Calculated properties

SnAgLa<sub>3</sub>S<sub>7</sub> [P6<sub>3</sub>, hexagonal] by DFT (r2SCAN) -> hole mass (in the ab plane) 1.1 m_e, hole mass (along c) 3.7 m_e
La<sub>2</sub>Pd<sub>2</sub>O<sub>5</sub> [P4<sub>2</sub>/m], O vacancy defect, site 2e, (x, y, z) = (0, 0, 0.25), μ limit with the lowest defect E<sub>form</sub> by r²SCAN with HSE06 band edges (remark: further charges may be stable) -> formation energy with Fermi level in mid gap 2.35 eV
Ti7As2S2 [Imm2] by DFT (r2SCAN) -> bulk modulus 150 GPa
KNiAs [C2/m] by r²SCAN+rVV10 -> nearest neighbours (Ni–As) 2.24 Å, nearest neighbours (K–Ni) 3.19 Å
Sc<sub>2</sub>Ni<sub>3</sub>Rh<sub>3</sub> [Pmmm] by DFT (r2SCAN) -> mean interband ε2 from 800 to 2500 nm 42
K2Ti2O5 [C2/m], P substituting for O (next to 1 Ti), 1 in 20 by RS-DDH (remark: doubtful) -> calculated widest gap near the Fermi level 2.690 eV
BaSc2Ge3O10 [P21/m] by DFT (r2SCAN) -> volume 13.3 Å³ per atom
Ba<sub>2</sub>SrO<sub>3</sub> [P-3m1] by DFT (PBEsol) (remark: without LO-TO splitting) -> highest zone-center phonon frequency 406 cm⁻¹
Na4NiTeO6 [P-1] by r²SCAN+U -> calculated least direct gap 2.88 eV, calculated band gap with spin-orbit coupling 2.82 eV
SrTa<sub>2</sub>Ir<sub>2</sub> [I4/mmm] by the Boltzmann equation for a metal (r²SCAN, scaled by Ziman's formula, with PBEsol's spin-orbit correction) -> phonon-limited resistivity at 77 K by Ziman's formula in r2SCAN, with any correction for spin-orbit coupling 3.92 μΩ cm
HfZrO<sub>4</sub> [Pc], La replacing Hf neighboring Ta replacing Hf, chemically ordered alloy by PBE0 (remark: some electrons of La_Hf–Ta_Hf(-4) may be the host's own; some electrons of La_Hf–Ta_Hf(-5) may be the host's own; La_Hf–Ta_Hf(-5) may not be converged) -> transition level above valence band (-4/-5) 5.71 eV
Ni<sub>2</sub>HfGa [Fm-3m] by DFT (r2SCAN) -> vibrational free energy (50 K) 26 meV/atom, vibrational free energy (100 K) 22 meV/atom, vibrational free energy (200 K) 0.0 meV/atom, vibrational free energy (298 K) -32 meV/atom, vibrational free energy (600 K) -176 meV/atom, vibrational free energy (1000 K) -426 meV/atom
ZrVNbN<sub>3</sub> [P3m1] by hybrid DFT (HSE06) -> formation energy -1.24 eV per atom
Ni<sub>4</sub>CuIn [F-43m], neutral Ni vacancy defect, supercell size: 24 atoms, reference: pure elements by hybrid DFT (HSE06) (remark: doubtful: it includes the strain energy of another functional's geometry) -> formation energy -3.19 eV
AgMg<sub>3</sub>Cl<sub>8</sub> [C2/m] by r²SCAN+rVV10 -> calculated layer band gap 0.51 eV, calculated layer least direct gap 0.54 eV
InSe(0001) [P-6m2] deposited on BAs(111)B by r²SCAN+rVV10 with HSE06 band edges -> valence offset (film less substrate) -0.30 eV, conduction offset (film less substrate) -0.95 eV
Cs<sub>2</sub>PdSe<sub>2</sub> [Immm] by MS1 -> formation energy -0.97 eV per atom
Ni7Ga [Fm-3m] by DFT (r2SCAN) -> mean Bader charge (Ni) -0.06 e, mean Bader charge (Ga) 0.44 e
Mg4Ag2ZnGa2 [P-1] by DFT (r2SCAN) -> elastic constant (C45) 3.0 GPa, elastic constant (C46) -2.1 GPa, elastic constant (C56) 8.1 GPa
CaAl<sub>2</sub>I<sub>8</sub> [C2/m] by r²SCAN+rVV10 -> energy above hull 10 meV/atom, cohesive energy 2.98 eV/atom, density 4.01 g/cm³, formation energy with spin-orbit coupling -1.026 eV/atom
UCu<sub>4</sub>Ba<sub>2</sub>Se<sub>6</sub> [P2<sub>1</sub>/c, monoclinic] by r²SCAN shifted to the HSE06 gap -> refractive index at 589 nm (at 28° from a) 2.83, refractive index at 589 nm (at 11° from c) 2.98, refractive index at 589 nm (along b) 3.33
TlAgSe [Pnma] by HSE06, with r²SCAN's spin-orbit correction -> calculated band gap in the photodiode 0.80 eV
In3Se4 [P-43m] by r²SCAN+rVV10 -> nearest neighbours (In–Se) 2.65 Å
cubic antiperovskite Mg<sub>3</sub>AsN, electrons as charge carriers by HSE06 + spin-orbit coupling -> Seebeck coefficient at 900 K (doping 1e+18 per cm³) -645 μV/K, Seebeck coefficient at 900 K (doping 1e+19 per cm³) -448 μV/K, Seebeck coefficient at 900 K (doping 1e+20 per cm³) -255 μV/K, Seebeck coefficient at 900 K (doping 1e+21 per cm³) -97 μV/K